Q: What does r2SCAN give for LaRhAs (I4_1md)?
A: The bulk resistivity at room temperature is 83.7 uOhm cm.

Q: What does r2SCAN give for RbIn4 (I4/mmm)?
A: The bulk resistivity at room temperature is 23.0 uOhm cm.

Task: estimate the PBEsol result for Zr2MoRu (Fm-3m).
Answer: bulk resistivity at room temperature 11.3 uOhm cm

Task: estimate the r2SCAN result for LiPdH2 (R-3m).
Answer: bulk resistivity at room temperature 3.2 uOhm cm